{"compound": "ScNiPtGa", "space_group": "P6̄m2", "method": "r²SCAN", "states at the Fermi level per eV per atom of its element (Sc 3d)": 0.76, "states at the Fermi level per eV per atom of its element (Ni 3d)": 0.48, "states at the Fermi level per eV per atom of its element (Pt 5d)": 0.24, "states at the Fermi level per eV per atom of its element (Ga 4s)": 0.037, "states at the Fermi level per eV per atom of its element (Ga 4p)": 0.76}
{"compound": "Mg₂Ir₃Si", "space_group": "Cmmm", "method": "r²SCAN", "states at the Fermi level per eV per atom of its element (Ir 5d)": 0.21, "states at the Fermi level per eV per atom of its element (Si 3p)": 0.10}
{"compound": "La₆CuIn₂", "space_group": "P6̄2m", "method": "r²SCAN", "states at the Fermi level per eV per atom of its element (La 5d)": 0.89, "states at the Fermi level per eV per atom of its element (La 4f)": 0.11, "states at the Fermi level per eV per atom of its element (Cu 3d)": 0.070, "states at the Fermi level per eV per atom of its element (In 5s)": 0.044, "states at the Fermi level per eV per atom of its element (In 5p)": 0.59}
{"compound": "SrPd₃Sn", "space_group": "Imma", "method": "r²SCAN", "states at the Fermi level per eV per atom of its element (Sr 4d)": 0.21, "states at the Fermi level per eV per atom of its element (Pd 4d)": 0.26, "states at the Fermi level per eV per atom of its element (Sn 5s)": 0.037, "states at the Fermi level per eV per atom of its element (Sn 5p)": 0.73}
{"compound": "Sc₄SnSbTe₂", "space_group": "P2/m", "method": "r2SCAN+rVV10", "states at the Fermi level per eV per atom of its element (Sc 3d)": 0.49, "states at the Fermi level per eV per atom of its element (Sn 5s)": 0.002, "states at the Fermi level per eV per atom of its element (Sn 5p)": 0.084, "states at the Fermi level per eV per atom of its element (Sb 5s)": 0.002, "states at the Fermi level per eV per atom of its element (Sb 5p)": 0.056, "states at the Fermi level per eV per atom of its element (Te 5s)": 0.002}
{"compound": "Sr₂Ag₃Sn₂", "space_group": "C2/m", "method": "r²SCAN", "states at the Fermi level per eV per atom of its element (Sr 4d)": 0.27, "states at the Fermi level per eV per atom of its element (Ag 4d)": 0.030, "states at the Fermi level per eV per atom of its element (Sn 5s)": 0.022, "states at the Fermi level per eV per atom of its element (Sn 5p)": 0.36}
{"compound": "Pd12Pt5Au", "space_group": "C2/m", "method": "r²SCAN", "states at the Fermi level per eV per atom of its element (Pd 4d)": 1.23, "states at the Fermi level per eV per atom of its element (Pt 5d)": 1.47, "states at the Fermi level per eV per atom of its element (Au 5d)": 0.39}
{"compound": "V₃Ru₃Ir₂", "space_group": "Pmmm", "method": "r²SCAN", "states at the Fermi level per eV per atom of its element (V 3d)": 0.97, "states at the Fermi level per eV per atom of its element (Ru 4d)": 0.79, "states at the Fermi level per eV per atom of its element (Ir 5d)": 0.57}
{"compound": "LaPt₂Au₃", "space_group": "Imm2", "method": "r²SCAN", "states at the Fermi level per eV per atom of its element (La 5d)": 0.11, "states at the Fermi level per eV per atom of its element (La 4f)": 0.032, "states at the Fermi level per eV per atom of its element (Pt 5d)": 0.18, "states at the Fermi level per eV per atom of its element (Au 5d)": 0.044}
{"compound": "PdAu₂Ge₄", "space_group": "P2/m", "method": "r²SCAN", "states at the Fermi level per eV per atom of its element (Pd 4d)": 0.16, "states at the Fermi level per eV per atom of its element (Au 5d)": 0.10, "states at the Fermi level per eV per atom of its element (Ge 4s)": 0.063, "states at the Fermi level per eV per atom of its element (Ge 4p)": 0.39}
{"compound": "Fe5Sn", "space_group": "P-3m1", "method": "r²SCAN", "states at the Fermi level per eV per atom of its element (Fe 3d)": 0.53, "states at the Fermi level per eV per atom of its element (Sn 5s)": 0.038, "states at the Fermi level per eV per atom of its element (Sn 5p)": 0.29}
{"compound": "LaPtGa", "space_group": "P6₃/mmc", "method": "r²SCAN", "states at the Fermi level per eV per atom of its element (La 5d)": 0.79, "states at the Fermi level per eV per atom of its element (La 4f)": 0.12, "states at the Fermi level per eV per atom of its element (Pt 5d)": 0.23, "states at the Fermi level per eV per atom of its element (Ga 4s)": 0.031, "states at the Fermi level per eV per atom of its element (Ga 4p)": 0.78}